First-principles data

Crystal, Space group, Theory, Result
brannerite-type ZnV2O6, C2/m, PET-OMAD-S (machine-learned potential), unit-cell volume 196.3 Å³; number of formula units Z 2
Ir₃Ru₂NiSc₆, "C2/m, No. 12", HSE06 hybrid DFT, unit-cell volume (24 atoms) 389.8 Å³
Hf₃GeO₈, "I4̄2m, No. 121", HISS+SOC, unit-cell volume (24 atoms) 256.3 Å³
PtZr₂H₂, "I4/mmm, No. 139", HSE06 hybrid DFT, unit-cell volume (10 atoms) 129.2 Å³